Computed values

With r2SCAN+rVV10, we obtain for AgCuHgGeSe4 (space group I-4) (at 300 K) a κ_L along a of 0.65 W/(m K), a κ_L,b of 0.65 W/(m K) and a lattice thermal conductivity along [001] of 0.54 W/(m K).
Calculations on LaS2 (space group Pnma) (at 600 K) with r²SCAN yield a κ_L along a of 1.6 W/(m K), a κ_L,b of 1.3 W/(m K) and a lattice thermal conductivity along [001] of 1.6 W/(m K).
Calculations on beta-CaCr2O4 (at 600 K) with r2SCAN+U yield a κ_L along a of 6.4 W/(m K), a κ_L,b of 14 W/(m K) and a lattice thermal conductivity along [001] of 7.5 W/(m K).
With r²SCAN, we obtain for Zr3O (space group R-3c) (at 600 K) (remark: metallic, and in good metals electrons carry most of the heat; by r2SCAN, their part is 13 W/(m K) at 300 K; the lattice part leaves out scattering by electrons, so may be too high) a κ_L of 8.2 W/(m K), a κ_L (isotopically pure) of 8.7 W/(m K), a polycrystalline lattice thermal conductivity (100 nm grain size) of 6.4 W/(m K), a lattice thermal diffusivity of 3.7 mm²/s, an isochoric volumetric heat capacity of 2.23 MJ/(m³ K) and a specific-heat-weighted anharmonic phonon linewidth in percent of frequency of 1.4.